Computed values

[HSE06+D3(BJ)] monoclinic Bi4Ga4Se8TeS3 (Pm): calculated band gap = 0.17 eV